{"compound": "tetragonal La2Pt4ZnGa3", "space_group": "P-4m2", "method": "r2SCAN", "states at the Fermi level per eV per atom of its element (La 5d)": 1.05, "states at the Fermi level per eV per atom of its element (La 4f)": 0.13, "states at the Fermi level per eV per atom of its element (Pt 5d)": 0.48, "states at the Fermi level per eV per atom of its element (Zn 3d)": 0.016, "states at the Fermi level per eV per atom of its element (Ga 4s)": 0.058, "states at the Fermi level per eV per atom of its element (Ga 4p)": 0.68}
{"compound": "cubic ZrPtZnIn", "space_group": "F-43m", "method": "r2SCAN", "states at the Fermi level per eV per atom of its element (Zr 4d)": 0.62, "states at the Fermi level per eV per atom of its element (Pt 5d)": 0.21, "states at the Fermi level per eV per atom of its element (Zn 3d)": 0.007, "states at the Fermi level per eV per atom of its element (In 5s)": 0.044, "states at the Fermi level per eV per atom of its element (In 5p)": 0.23}
{"compound": "cubic ZrTiCuGa", "space_group": "F-43m", "method": "r2SCAN", "states at the Fermi level per eV per atom of its element (Zr 4d)": 0.62, "states at the Fermi level per eV per atom of its element (Ti 3d)": 0.64, "states at the Fermi level per eV per atom of its element (Cu 3d)": 0.060, "states at the Fermi level per eV per atom of its element (Ga 4s)": 0.007, "states at the Fermi level per eV per atom of its element (Ga 4p)": 0.064}
{"compound": "orthorhombic Y4CoNi3", "space_group": "Pmm2", "method": "r2SCAN", "states at the Fermi level per eV per atom of its element (Y 4d)": 0.71, "states at the Fermi level per eV per atom of its element (Co 3d)": 0.54, "states at the Fermi level per eV per atom of its element (Ni 3d)": 0.37}
{"compound": "tetragonal AgAuIn", "space_group": "P4/nmm", "method": "r2SCAN", "states at the Fermi level per eV per atom of its element (Ag 4d)": 0.050, "states at the Fermi level per eV per atom of its element (Au 5d)": 0.10, "states at the Fermi level per eV per atom of its element (In 5s)": 0.17, "states at the Fermi level per eV per atom of its element (In 5p)": 0.42}
{"compound": "tetragonal Ba2SrPt4Sn3", "space_group": "P-4m2", "method": "r2SCAN", "states at the Fermi level per eV per atom of its element (Ba 5d)": 0.55, "states at the Fermi level per eV per atom of its element (Sr 4d)": 0.33, "states at the Fermi level per eV per atom of its element (Pt 5d)": 0.29, "states at the Fermi level per eV per atom of its element (Sn 5s)": 0.047, "states at the Fermi level per eV per atom of its element (Sn 5p)": 0.63}
{"compound": "orthorhombic Y2NbCo2", "space_group": "Immm", "method": "r2SCAN", "states at the Fermi level per eV per atom of its element (Y 4d)": 0.62, "states at the Fermi level per eV per atom of its element (Nb 4d)": 0.89, "states at the Fermi level per eV per atom of its element (Co 3d)": 0.56}
{"compound": "orthorhombic Sc2ZrCo", "space_group": "Cmcm", "method": "r2SCAN", "states at the Fermi level per eV per atom of its element (Sc 3d)": 0.66, "states at the Fermi level per eV per atom of its element (Zr 4d)": 0.86, "states at the Fermi level per eV per atom of its element (Co 3d)": 0.45}
{"compound": "orthorhombic BaNi2P2", "space_group": "Fddd", "method": "r2SCAN", "states at the Fermi level per eV per atom of its element (Ba 5d)": 0.30, "states at the Fermi level per eV per atom of its element (Ni 3d)": 0.73, "states at the Fermi level per eV per atom of its element (P 3p)": 0.51}
{"compound": "triclinic tantalum(IV) selenide", "space_group": "P-1", "method": "r2SCAN+rVV10", "states at the Fermi level per eV per atom of its element (Ta 5d)": 0.59, "states at the Fermi level per eV per atom of its element (Se 4p)": 0.11}
{"compound": "rhombohedral Ti2AsN", "space_group": "R3m", "method": "r2SCAN", "states at the Fermi level per eV per atom of its element (Ti 3d)": 0.27, "states at the Fermi level per eV per atom of its element (As 4s)": 0.005, "states at the Fermi level per eV per atom of its element (As 4p)": 0.034, "states at the Fermi level per eV per atom of its element (N 2p)": 0.029}
{"compound": "hexagonal LaNi2Cu3", "space_group": "P6/mmm", "method": "r2SCAN", "states at the Fermi level per eV per atom of its element (La 5d)": 0.55, "states at the Fermi level per eV per atom of its element (La 4f)": 0.039, "states at the Fermi level per eV per atom of its element (Ni 3d)": 0.24, "states at the Fermi level per eV per atom of its element (Cu 3d)": 0.087}
{"compound": "orthorhombic Ba4Zn2Si21", "space_group": "Ama2", "method": "r2SCAN", "states at the Fermi level per eV per atom of its element (Ba 5d)": 0.71, "states at the Fermi level per eV per atom of its element (Zn 3d)": 0.010, "states at the Fermi level per eV per atom of its element (Si 3p)": 0.34}
{"compound": "orthorhombic Co3Pt", "space_group": "Pmmn", "method": "r2SCAN", "states at the Fermi level per eV per atom of its element (Co 3d)": 0.49, "states at the Fermi level per eV per atom of its element (Pt 5d)": 0.20}
{"compound": "tetragonal LaCu4As3", "space_group": "P4/mmm", "method": "r2SCAN", "states at the Fermi level per eV per atom of its element (La 5d)": 0.34, "states at the Fermi level per eV per atom of its element (La 4f)": 0.10, "states at the Fermi level per eV per atom of its element (Cu 3d)": 0.16, "states at the Fermi level per eV per atom of its element (As 4s)": 0.020, "states at the Fermi level per eV per atom of its element (As 4p)": 0.46}
{"compound": "monoclinic La4NiSn", "space_group": "P2_1/m", "method": "r2SCAN", "states at the Fermi level per eV per atom of its element (La 5d)": 0.71, "states at the Fermi level per eV per atom of its element (La 4f)": 0.073, "states at the Fermi level per eV per atom of its element (Ni 3d)": 0.19, "states at the Fermi level per eV per atom of its element (Sn 5s)": 0.017, "states at the Fermi level per eV per atom of its element (Sn 5p)": 0.20}
{"compound": "monoclinic Ca16Mg12Pd", "space_group": "Cm", "method": "r2SCAN", "states at the Fermi level per eV per atom of its element (Ca 3d)": 0.73, "states at the Fermi level per eV per atom of its element (Pd 4d)": 0.092}
{"compound": "tetragonal CeTcAsN", "space_group": "P4/nmm", "method": "r2SCAN", "states at the Fermi level per eV per atom of its element (Ce 5d)": 0.037, "states at the Fermi level per eV per atom of its element (Ce 4f)": 0.18, "states at the Fermi level per eV per atom of its element (Tc 4d)": 0.99, "states at the Fermi level per eV per atom of its element (As 4s)": 0.003, "states at the Fermi level per eV per atom of its element (As 4p)": 0.072, "states at the Fermi level per eV per atom of its element (N 2p)": 0.009}
{"compound": "monoclinic CaLaBiFeO6", "space_group": "Pc", "method": "r2SCAN+U", "states at the Fermi level per eV per atom of its element (O 2p)": 0.069}
{"compound": "orthorhombic Y3RuIn2", "space_group": "Cmmm", "method": "r2SCAN", "states at the Fermi level per eV per atom of its element (Y 4d)": 0.38, "states at the Fermi level per eV per atom of its element (Ru 4d)": 0.54, "states at the Fermi level per eV per atom of its element (In 5s)": 0.032, "states at the Fermi level per eV per atom of its element (In 5p)": 0.25}
{"compound": "orthorhombic La3Ga3Al2", "space_group": "Cmcm", "method": "r2SCAN", "states at the Fermi level per eV per atom of its element (La 5d)": 0.58, "states at the Fermi level per eV per atom of its element (La 4f)": 0.063, "states at the Fermi level per eV per atom of its element (Ga 4s)": 0.025, "states at the Fermi level per eV per atom of its element (Ga 4p)": 0.26, "states at the Fermi level per eV per atom of its element (Al 3p)": 0.11}
{"compound": "orthorhombic La3RuAu2", "space_group": "Cmmm", "method": "r2SCAN", "states at the Fermi level per eV per atom of its element (La 5d)": 0.70, "states at the Fermi level per eV per atom of its element (La 4f)": 0.094, "states at the Fermi level per eV per atom of its element (Ru 4d)": 0.48, "states at the Fermi level per eV per atom of its element (Au 5d)": 0.077}
{"compound": "tetragonal Ca2NiAu3Ga4", "space_group": "P-4m2", "method": "r2SCAN", "states at the Fermi level per eV per atom of its element (Ca 3d)": 0.36, "states at the Fermi level per eV per atom of its element (Ni 3d)": 0.68, "states at the Fermi level per eV per atom of its element (Au 5d)": 0.10, "states at the Fermi level per eV per atom of its element (Ga 4s)": 0.046, "states at the Fermi level per eV per atom of its element (Ga 4p)": 0.48}
{"compound": "MgCo6P4", "space_group": "P-6m2", "method": "r2SCAN", "states at the Fermi level per eV per atom of its element (Co 3d)": 0.55, "states at the Fermi level per eV per atom of its element (P 3p)": 0.18}